First-principles data

monoclinic Mg<sub>6</sub>Pt<sub>5</sub>Zn (P2/m) by r2SCAN => energy above hull 25 meV/atom, cohesive energy 4.14 eV/atom, states at Fermi level 0.27 per eV per atom, unenhanced Sommerfeld coefficient 7.7 mJ/(mol K²), density 10.44 g/cm³, formation energy with spin-orbit coupling -0.759 eV/atom
cubic PtZn<sub>4</sub> (Im-3m) by r2SCAN => energy above hull 70 meV/atom, cohesive energy 2.61 eV/atom, states at Fermi level 0.11 per eV per atom, unenhanced Sommerfeld coefficient 1.30 mJ/(mol K²), density 8.11 g/cm³, formation energy with spin-orbit coupling -0.297 eV/atom
orthorhombic Sc<sub>2</sub>In<sub>3</sub>Al (Cmmm) by r2SCAN => energy above hull 40 meV/atom, cohesive energy 3.58 eV/atom, states at Fermi level 0.48 per eV per atom, unenhanced Sommerfeld coefficient 6.72 mJ/(mol K²), density 5.98 g/cm³
Sc8RuCu2 (C2/m) by r2SCAN => energy above hull 0.0 meV/atom, cohesive energy 4.47 eV/atom, states at Fermi level 0.43 per eV per atom, unenhanced Sommerfeld coefficient 11.0 mJ/(mol K²), density 4.39 g/cm³
LaYTeSe (R3m) by r2SCAN+rVV10 => energy above hull 45 meV/atom, cohesive energy 5.35 eV/atom, states at Fermi level 0.20 per eV per atom, unenhanced Sommerfeld coefficient 1.84 mJ/(mol K²), density 6.30 g/cm³, formation energy with spin-orbit coupling -1.905 eV/atom
Nb5VSn2 (P-4m2) by r2SCAN => energy above hull 17 meV/atom, cohesive energy 5.62 eV/atom, states at Fermi level 0.97 per eV per atom, unenhanced Sommerfeld coefficient 18.24 mJ/(mol K²), density 8.56 g/cm³, formation energy with spin-orbit coupling -0.197 eV/atom
orthorhombic ZrTaB<sub>3</sub> (Cmcm) by r2SCAN => energy above hull 29 meV/atom, cohesive energy 7.41 eV/atom, states at Fermi level 0.14 per eV per atom, unenhanced Sommerfeld coefficient 1.70 mJ/(mol K²), density 9.51 g/cm³, formation energy with spin-orbit coupling -0.964 eV/atom
AuSn4As2 (P-1) by r2SCAN+rVV10 => energy above hull 102 meV/atom, cohesive energy 3.40 eV/atom, states at Fermi level 0.39 per eV per atom, unenhanced Sommerfeld coefficient 6.51 mJ/(mol K²), density 7.71 g/cm³, formation energy with spin-orbit coupling 0.000 eV/atom
monoclinic SrZn<sub>2</sub>In<sub>3</sub> (C2/m) by r2SCAN => energy above hull 80 meV/atom, cohesive energy 2.27 eV/atom, states at Fermi level 0.33 per eV per atom, unenhanced Sommerfeld coefficient 4.68 mJ/(mol K²), density 6.39 g/cm³
Pt7SnSb2 (I4/mmm) by r2SCAN => energy above hull 15 meV/atom, cohesive energy 5.16 eV/atom, states at Fermi level 0.21 per eV per atom, unenhanced Sommerfeld coefficient 4.9 mJ/(mol K²), density 15.84 g/cm³, formation energy with spin-orbit coupling -0.293 eV/atom
LaFe2SiN (Cmcm) by r2SCAN => energy above hull 78 meV/atom, cohesive energy 5.29 eV/atom, states at Fermi level 0.08 per eV per atom, unenhanced Sommerfeld coefficient 1.00 mJ/(mol K²), density 6.50 g/cm³
bcc Sb by r2SCAN+rVV10 => energy above hull 319 meV/atom, cohesive energy 2.48 eV/atom, states at Fermi level 0.59 per eV per atom, unenhanced Sommerfeld coefficient 1.39 mJ/(mol K²), density 7.63 g/cm³, formation energy with spin-orbit coupling 0.319 eV/atom; vs measured: Sb (R-3m): cohesive energy 262 kJ/mol, or 2.72 eV per atom (heat of atomization), Sommerfeld coefficient 0.11 mJ/(mol K²) (low-temperature heat capacity); Sb (amorphous, IV, explosive): formation enthalpy 2.54 kcal/mol, or 0.11 eV/atom (298 K, relative to crystalline Sb III); Sb (rhombic): density 6.62 g/cm³
tetragonal SrAg<sub>8</sub>Zn<sub>4</sub> (I4/mmm) by r2SCAN => energy above hull 0.0 meV/atom, cohesive energy 2.49 eV/atom, states at Fermi level 0.34 per eV per atom, unenhanced Sommerfeld coefficient 10.3 mJ/(mol K²), density 8.69 g/cm³
monoclinic YbCuW<sub>2</sub>O<sub>8</sub> (P2/c) by r2SCAN => energy above hull 0.0 meV/atom, cohesive energy 6.10 eV/atom, states at Fermi level 0.54 per eV per atom, unenhanced Sommerfeld coefficient 15.4 mJ/(mol K²), density 8.36 g/cm³, formation energy with spin-orbit coupling -2.385 eV/atom
monoclinic Ca<sub>2</sub>NiAs<sub>2</sub> (C2/m) by r2SCAN => energy above hull 50 meV/atom, cohesive energy 3.93 eV/atom, states at Fermi level 0.43 per eV per atom, unenhanced Sommerfeld coefficient 5.10 mJ/(mol K²), density 4.45 g/cm³
tetragonal Y<sub>2</sub>TaRu<sub>5</sub>Si<sub>2</sub> (P4/mbm) by r2SCAN => energy above hull 0.0 meV/atom, cohesive energy 6.43 eV/atom, states at Fermi level 0.30 per eV per atom, unenhanced Sommerfeld coefficient 7.1 mJ/(mol K²), density 9.47 g/cm³, formation energy with spin-orbit coupling -0.730 eV/atom
monoclinic Sm<sub>3</sub>Pt<sub>7</sub>Sb<sub>4</sub> (C2/m) by r2SCAN (remark: 4f levels left out) => energy above hull 29 meV/atom, states at Fermi level 0.44 per eV per atom, unenhanced Sommerfeld coefficient 14.4 mJ/(mol K²), density 13.27 g/cm³, formation energy with spin-orbit coupling -0.943 eV/atom
tetragonal La<sub>5</sub>IrSe<sub>4</sub> (I4/mmm) by r2SCAN+rVV10 => energy above hull 23 meV/atom, cohesive energy 5.91 eV/atom, states at Fermi level 0.59 per eV per atom, unenhanced Sommerfeld coefficient 13.8 mJ/(mol K²), density 7.15 g/cm³, formation energy with spin-orbit coupling -1.951 eV/atom
Nb3Mn3Ge2Si (P-62m) by r2SCAN => energy above hull 0.0 meV/atom, cohesive energy 5.09 eV/atom, states at Fermi level 0.50 per eV per atom, unenhanced Sommerfeld coefficient 10.71 mJ/(mol K²), density 7.55 g/cm³
Pr3Pt2 (R-3) by r2SCAN (remark: 4f levels left out) => energy above hull 9 meV/atom, states at Fermi level 0.91 per eV per atom, unenhanced Sommerfeld coefficient 10.70 mJ/(mol K²), density 9.93 g/cm³, formation energy with spin-orbit coupling -0.982 eV/atom
cubic Sc<sub>2</sub>Rh (Fd-3m) by r2SCAN => energy above hull 28 meV/atom, cohesive energy 5.21 eV/atom, states at Fermi level 1.02 per eV per atom, unenhanced Sommerfeld coefficient 7.17 mJ/(mol K²), density 5.54 g/cm³
rhombohedral Y<sub>8</sub>RhGe<sub>3</sub>Te<sub>4</sub> (R-3m) by r2SCAN+rVV10 => energy above hull 61 meV/atom, cohesive energy 5.26 eV/atom, states at Fermi level 0.44 per eV per atom, unenhanced Sommerfeld coefficient 16.6 mJ/(mol K²), density 5.92 g/cm³, formation energy with spin-orbit coupling -1.330 eV/atom
Y2Rh2In3 (C2/m) by r2SCAN => energy above hull 24 meV/atom, cohesive energy 4.51 eV/atom, states at Fermi level 0.47 per eV per atom, unenhanced Sommerfeld coefficient 7.70 mJ/(mol K²), density 8.01 g/cm³
tetragonal SrPd<sub>2</sub>F<sub>11</sub> (I4/mcm) by r2SCAN => energy above hull 32 meV/atom, cohesive energy 3.34 eV/atom, states at Fermi level 0.71 per eV per atom, unenhanced Sommerfeld coefficient 23.4 mJ/(mol K²), density 3.99 g/cm³
trigonal Ra<sub>3</sub>AmTa<sub>2</sub>O<sub>9</sub> (P-3m1) by r2SCAN => energy above hull 0.0 meV/atom, cohesive energy 6.38 eV/atom, states at Fermi level 0.16 per eV per atom, unenhanced Sommerfeld coefficient 5.5 mJ/(mol K²), density 9.99 g/cm³, formation energy with spin-orbit coupling -3.166 eV/atom
monoclinic KCuCoSe<sub>3</sub> (P2<sub>1</sub>/m) by r2SCAN => energy above hull 52 meV/atom, cohesive energy 3.41 eV/atom, states at Fermi level 0.50 per eV per atom, unenhanced Sommerfeld coefficient 7.02 mJ/(mol K²), density 5.10 g/cm³
trigonal SrLaCu<sub>2</sub>Si<sub>2</sub> (P-3m1) by r2SCAN => energy above hull 9 meV/atom, cohesive energy 4.35 eV/atom, states at Fermi level 0.30 per eV per atom, unenhanced Sommerfeld coefficient 4.20 mJ/(mol K²), density 5.13 g/cm³
orthorhombic Ba<sub>2</sub>RhP (Amm2) by r2SCAN+rVV10 => energy above hull 36 meV/atom, cohesive energy 4.31 eV/atom, states at Fermi level 0.20 per eV per atom, unenhanced Sommerfeld coefficient 1.92 mJ/(mol K²), density 6.00 g/cm³
monoclinic Zr<sub>4</sub>FeCoP<sub>2</sub> (Pm) by r2SCAN => energy above hull 75 meV/atom, cohesive energy 5.75 eV/atom, states at Fermi level 0.54 per eV per atom, unenhanced Sommerfeld coefficient 10.24 mJ/(mol K²), density 6.66 g/cm³
orthorhombic LaGa<sub>3</sub>Ge (Cmcm) by r2SCAN => energy above hull 97 meV/atom, cohesive energy 3.71 eV/atom, states at Fermi level 0.37 per eV per atom, unenhanced Sommerfeld coefficient 4.35 mJ/(mol K²), density 6.65 g/cm³
orthorhombic SrRhGa<sub>2</sub> (Pnma) by r2SCAN => energy above hull 58 meV/atom, cohesive energy 3.88 eV/atom, states at Fermi level 0.26 per eV per atom, unenhanced Sommerfeld coefficient 2.48 mJ/(mol K²), density 6.80 g/cm³
MgGa12 (Im-3) by r2SCAN => energy above hull 107 meV/atom, cohesive energy 2.68 eV/atom, states at Fermi level 0.30 per eV per atom, unenhanced Sommerfeld coefficient 9.2 mJ/(mol K²), density 6.07 g/cm³